DFT results

r2SCAN+rVV10 predicts that amorphous Sb34As20Se46 (remark: a learned potential made the glass; this method failed its lab check; its conductivities tend to be low) has a Allen-Feldman thermal conductivity (100 K) of 0.144 W/(m K), a Allen-Feldman thermal conductivity (150 K) of 0.152 W/(m K), a Allen-Feldman thermal conductivity (200 K) of 0.156 W/(m K), a Allen-Feldman thermal conductivity (250 K) of 0.158 W/(m K), a Allen-Feldman thermal conductivity (400 K) of 0.160 W/(m K) and a Allen-Feldman thermal conductivity (500 K) of 0.160 W/(m K).
r2SCAN+rVV10 gives amorphous Hf0.31La0.24Sr0.24Al0.21O1.54 (remark: a learned potential made the glass; this method failed its lab check; its conductivities tend to be low) a Allen-Feldman thermal conductivity (100 K) of 0.375 W/(m K), a Allen-Feldman thermal conductivity (150 K) of 0.496 W/(m K), a Allen-Feldman thermal conductivity (200 K) of 0.582 W/(m K), a Allen-Feldman thermal conductivity (250 K) of 0.641 W/(m K), a Allen-Feldman thermal conductivity (400 K) of 0.735 W/(m K) and a Allen-Feldman thermal conductivity (500 K) of 0.763 W/(m K).
r2SCAN+rVV10 predicts that amorphous Al0.33Si0.31Hf0.24Mg0.12O1.71 (remark: a learned potential made the glass; this method failed its lab check; its conductivities tend to be low) has a Allen-Feldman thermal conductivity (600 K) of 1.03 W/(m K).
r2SCAN+rVV10 gives amorphous B80Si11N9 at 1.850 g/cm³ (remark: a learned potential made the glass; this method failed its lab check; its conductivities tend to be low) a Allen-Feldman thermal conductivity (100 K) of 0.359 W/(m K), a Allen-Feldman thermal conductivity (150 K) of 0.568 W/(m K), a Allen-Feldman thermal conductivity (200 K) of 0.734 W/(m K), a Allen-Feldman thermal conductivity (250 K) of 0.858 W/(m K), a Allen-Feldman thermal conductivity (400 K) of 1.07 W/(m K) and a Allen-Feldman thermal conductivity (500 K) of 1.14 W/(m K).
r2SCAN+rVV10 predicts that amorphous Te0.58Ge0.31Sb0.11 (remark: a learned potential made the glass; this method failed its lab check; its conductivities tend to be low) has a Allen-Feldman thermal conductivity (600 K) of 0.164 W/(m K).
r2SCAN+rVV10 gives amorphous Se0.78Sb0.17Ge0.05 (remark: a learned potential made the glass; this method failed its lab check; its conductivities tend to be low) a Allen-Feldman thermal conductivity (100 K) of 0.127 W/(m K), a Allen-Feldman thermal conductivity (150 K) of 0.133 W/(m K), a Allen-Feldman thermal conductivity (200 K) of 0.135 W/(m K), a Allen-Feldman thermal conductivity (250 K) of 0.136 W/(m K), a Allen-Feldman thermal conductivity (400 K) of 0.137 W/(m K) and a Allen-Feldman thermal conductivity (500 K) of 0.138 W/(m K).
r2SCAN+rVV10 predicts that amorphous silicon-carbon-nitrogen-hydrogen (60 at.% Si, 10 at.% C, 11 at.% N and 19 at.% H, mass density 2.290 g cm⁻³) (remark: a learned potential made the glass; the alloy has partly unmixed; this method failed its lab check; its conductivities tend to be low) has a Allen-Feldman thermal conductivity (100 K) of 0.376 W/(m K), a Allen-Feldman thermal conductivity (150 K) of 0.510 W/(m K), a Allen-Feldman thermal conductivity (200 K) of 0.591 W/(m K), a Allen-Feldman thermal conductivity (250 K) of 0.641 W/(m K), a Allen-Feldman thermal conductivity (400 K) of 0.711 W/(m K) and a Allen-Feldman thermal conductivity (500 K) of 0.730 W/(m K).
r2SCAN+rVV10 gives amorphous Al0.61Li0.2Sr0.19O1.2 (remark: a learned potential made the glass; this method failed its lab check; its conductivities tend to be low) a Allen-Feldman thermal conductivity (100 K) of 0.439 W/(m K), a Allen-Feldman thermal conductivity (150 K) of 0.649 W/(m K), a Allen-Feldman thermal conductivity (200 K) of 0.801 W/(m K), a Allen-Feldman thermal conductivity (250 K) of 0.911 W/(m K), a Allen-Feldman thermal conductivity (400 K) of 1.09 W/(m K) and a Allen-Feldman thermal conductivity (500 K) of 1.15 W/(m K).
r2SCAN+rVV10 gives amorphous In0.55Si0.25Al0.13Zn0.07O1.59 (remark: a learned potential made the glass; this method failed its lab check; its conductivities tend to be low) a Allen-Feldman thermal conductivity (100 K) of 0.383 W/(m K), a Allen-Feldman thermal conductivity (150 K) of 0.498 W/(m K), a Allen-Feldman thermal conductivity (200 K) of 0.576 W/(m K), a Allen-Feldman thermal conductivity (250 K) of 0.629 W/(m K), a Allen-Feldman thermal conductivity (400 K) of 0.715 W/(m K) and a Allen-Feldman thermal conductivity (500 K) of 0.743 W/(m K).
r2SCAN+rVV10 predicts that amorphous Al0.39Zr0.39Ga0.17Ti0.05O1.72 (remark: a learned potential made the glass; this method failed its lab check; its conductivities tend to be low) has a Allen-Feldman thermal conductivity (600 K) of 1.26 W/(m K).
r2SCAN+rVV10 predicts that amorphous Si0.52Al0.3Y0.18O1.76 (remark: a learned potential made the glass; this method failed its lab check; its conductivities tend to be low) has a Allen-Feldman thermal conductivity (100 K) of 0.431 W/(m K), a Allen-Feldman thermal conductivity (150 K) of 0.613 W/(m K), a Allen-Feldman thermal conductivity (200 K) of 0.743 W/(m K), a Allen-Feldman thermal conductivity (250 K) of 0.836 W/(m K), a Allen-Feldman thermal conductivity (400 K) of 0.998 W/(m K) and a Allen-Feldman thermal conductivity (500 K) of 1.05 W/(m K).
r2SCAN+rVV10 predicts that amorphous Zr0.64Lu0.18La0.13Hf0.05O1.85 (remark: a learned potential made the glass; this method failed its lab check; its conductivities tend to be low) has a Allen-Feldman thermal conductivity (600 K) of 0.989 W/(m K).